Crystal & Space group & Functional & Result \\
\hline
Cs3PbIn3Br8 & R-3m & r²SCAN+rVV10 & cell volume (hexagonal axes) 1924 Å³; number of formula units Z 3 \\
Ag2GeS3 & Cc & LDA & cell volume 500.2 Å³; number of atoms in the cell 24 \\